Computed values

Sc6Mg5Sn (Cmmm) by r²SCAN => worst-axis ρ0λ 31.5 ×10⁻¹⁶ Ω m²
Ti2CrPt (P4/mmm) by r²SCAN => DOS at the Fermi level (SOC included) 0.55 per eV per atom, E_coh (SOC) 5.01 eV/atom